Crystal  Space group  Functional  Unit cell volume [Å³]  Number of atoms in the cell
Ba2PdC4  I4/mmm  r²SCAN  313.6  14